Computed values

Crystal & Space group & Case & Method & Remark & Result \\
\hline
CuAl3P2Te2 & P-4m2 & - & r²SCAN & - & min. optical phonon freq. at Γ (imag. as negative) 55.11 1/cm \\
CoZn8 & I4/mmm & - & r²SCAN & - & principal component of the electric field gradient at the cobalt site 7.09 ×10²¹ V/m²; Co-site field-gradient asymmetry parameter 0.02; magnitude of C_Q(Co) 72.0 MHz; position of the highest-frequency peak in the cobalt NQR spectrum 15.4 MHz \\
BiMnO5P & P21/c & - & r2SCAN+U & - & C46 7.5 GPa \\
B-type lutetium oxide & - & - & r²SCAN & - & r.m.s. amplitude of vibration of lutetium parallel to the a axis at 298 K 0.070 angstrom; root mean square displacement (RMSD) of Lu along the crystallographic b axis at 298 K 0.060 angstrom; rms thermal displacement of Lu atoms parallel to c at 298 K 0.066 angstrom; r.m.s. amplitude of vibration of oxygen parallel to the a axis at 298 K 0.084 angstrom; root mean square displacement (RMSD) of O along the crystallographic b axis at 298 K 0.074 angstrom; rms thermal displacement of O atoms parallel to c at 298 K 0.077 angstrom \\
Cu6Y2Zr & P6/mmm & - & r²SCAN & - & ΔE_f -0.16 eV per atom \\
CaFe4B4 & P42/n & - & r²SCAN & - & maximum on-site magnetic moment 1.82 Bohr magnetons; saturation magnetic polarisation J_s 0.00 T; magnitude of the spin polarisation P at the Fermi energy 0.00 %; energy change from FM to the most stable non-FM ordering -99 meV per magnetic atom \\
ZnxCd1−xSe (x = 0.6875)/Zn0.875Mg0.125S0.3125Se0.6875 heterojunction grown on Zn0.875Cd0.125Se(001) & - & - & HSE06+SOC & - & conduction band offset of Zn0.875Mg0.125S0.3125Se0.6875 with respect to Zn0.6875Cd0.3125Se 0.367 eV; valence band offset of Zn0.6875Cd0.3125Se with respect to Zn0.875Mg0.125S0.3125Se0.6875 0.255 eV; calculated energy gap of Zn0.6875Cd0.3125Se 1.90 eV; calculated energy gap of Zn0.875Mg0.125S0.3125Se0.6875 2.52 eV \\
GaNdPd & Pnma & - & r²SCAN & - & SC gap with 4f magnetism ignored 0.30 meV; spread in the superconducting gap Δ (no 4f moments) 20 %; London penetration depth λ_L without 4f magnetic moments 77 nm; coherence length ξ neglecting 4f moments 160 nm; Sommerfeld constant γ including the electron-phonon factor (1 + λ) 7.0 mJ/(K² mol of formula units); DOS at E_F summed over both spin channels 0.60 per eV per atom \\
CrO24P6Sb3 & R3 & - & r2SCAN+U & - & rms thermal displacement of O atoms parallel to c at 298 K 0.105 angstrom; u_rms,⊥c(O, 298 K) 0.097 angstrom \\
glaserite-type HoK3O8V2 & - & conduction-band electrons & HSE & - & S (300 K, doping 1e+18 cm⁻³) -611 μV/K; S (300 K, doping 1e+19 cm⁻³) -414 μV/K; S (300 K, doping 1e+20 cm⁻³) -223 μV/K; S (300 K, doping 1e+21 cm⁻³) -78 μV/K \\
Ni7Th2 & R-3m & - & r²SCAN & - & mean atomic volume 14.4 Å^3/atom \\
MgY2 (001) & Cmcm & 10.8 Å thick film & HSE & doubtful: it includes the strain energy of another functional's geometry & surface energy per unit area 1.01 J/m² \\
W3SSe5 & Cm & - & r2SCAN+D3(BJ) & - & mean distance d_avg of the 6 nearest atoms from the W site 2.510 angstrom \\
Au4MnZr & P4/mmm & - & r²SCAN & - & plasma energy ħω_p 4.33 eV; √⟨v_F²⟩ 5.77 ×10⁵ m/s; interconnect figure of merit ρλ 16.3 ×10⁻¹⁶ Ω m²; lowest free-carrier plasma energy 4.20 eV; Drude plasma energy (maximum over directions) 4.40 eV; product of bulk resistivity and mean free path (ρ_0λ) along the optimal axis 15.5 ×10⁻¹⁶ Ω m² \\
BaGa2Li2N2O2 & P42/m & temperature: 300 & Boltzmann equation in the hybrid HSE06 & - & mean phonon thermal conductivity at 300 K from Boltzmann transport with the HSE06 hybrid functional 5.00 W/(m·K); smallest principal value of the lattice thermal conductivity tensor at 300 K (HSE06) 3.02 W/(m·K); maximum-to-minimum directional phonon thermal conductivity ratio at 300 K from HSE06 3; mode-averaged phonon linewidth normalized by frequency at 300 K with the HSE06 hybrid functional 1.8 %; wave-like tunneling fraction of κ_L at 300 K from the Boltzmann transport equation with HSE06 6.00 % \\
ordered K0.5Li1.5S & R-3m & - & vdW-DF-C09 & - & elastic stiffness coefficient c13 6.70 GPa; elastic stiffness coefficient c33 80.07 GPa; elastic stiffness coefficient c44 11.45 GPa; Hill-averaged Poisson ratio 0.289; longitudinal acoustic velocity (polycrystalline average) 5.477 km/s; transverse wave speed c_T in a polycrystalline solid 2.981 km/s \\
MnPtZnGa & I-4m2 & - & r²SCAN & - & CIELAB lightness L* 79; CIE a* 0.00; CIELAB b* -6; chroma (C*_ab) 6 \\
Co4MgO8 & R3m & - & r2SCAN+U & - & maximum sphere-projected spin moment 2.45 Bohr magnetons \\
BaSr3Sn2 & Pmc21 & - & r²SCAN & - & average phonon frequency of the Ba atoms 67 1/cm; average phonon frequency of the Sr atoms 93 1/cm; average phonon frequency of the Sn atoms 85 1/cm \\
CrF5Mg & C2/c & - & r2SCAN+U & has imaginary modes & frequency of the most unstable phonon mode -51 1/cm; maximum phonon wavenumber 751 1/cm; maximum ω_LO(Γ) 751 1/cm \\
Br8K2PuSn & P2/m & Mössbauer signal from 119Sn nuclei & r²SCAN & - & Sn IS vs. CaSnO3 or SnO2 2.90 mm/s; quadrupolar splitting for Sn 0.87 mm/s; principal component of the electric field gradient at the tin site -10.4 ×10²¹ V/m²; Sn-site field-gradient asymmetry parameter 0.21 \\
Ba2CoO8P2 & P21/c & - & r2SCAN+U & - & number of electrons in occupied 5p states per Ba atom 5.9; occupied Ba 5p band centre relative to the VBM -10.83 eV; number of electrons in occupied 3d states per Co atom 7.2; occupied Co 3d band centre relative to the VBM -2.25 eV; number of electrons in occupied 3p states per P atom 1.1; occupied P 3p band centre relative to the VBM -5.23 eV \\
Ca8Sb6Sr (0001) & R-3 & terminated by 3 Ca, with 3 Sb beneath & r2SCAN+rVV10 & - & surface energy per unit area 0.58 J/m² \\
ordered LaCu2In0.5Ga1.5 & P-4m2 & - & r²SCAN & - & Fermi-level density of states 0.56 per eV per atom \\
ordered Mg0.8Zn0.2S (102) & P2/m & - & r2SCAN+rVV10 & - & surface energy per unit area 0.66 J/m² \\
AsGe3Pd4Sr2 & P-4m2 & - & r²SCAN & - & magnitude of C_Q(As) 85.2 MHz; position of the highest-frequency peak in the arsenic NQR spectrum 42.6 MHz \\
ordered Mg0.5Zn1.5Ag & Fmmm & - & r²SCAN & - & real part of the dielectric function at 633 nm -18; ε″(633 nm) 28 \\
Ti2PdPt3 & Cmmm & - & r²SCAN & - & C11 307 GPa; C12 170 GPa; C13 189 GPa; C22 322 GPa; C23 171 GPa; C33 328 GPa \\
LaMg6Sn2 (102) & P4/mmm & - & r²SCAN & - & surface energy per unit area 0.70 J/m² \\
PdRh & R-3m & - & r²SCAN & - & number of electrons in occupied 4d states per Rh atom 8.1; occupied Rh 4d band centre relative to E_F -3.01 eV; number of electrons in occupied 4d states per Pd atom 9.2; occupied Pd 4d band centre relative to E_F -2.83 eV \\
Pd2PtAg2 & R-3m & - & r²SCAN & - & mean imaginary part of the interband dielectric function from 800 to 2500 nm 45 \\
Er2Mn2O7 pyrochlore & - & - & r2SCAN+U & - & ΔE_f -2.96 eV per atom \\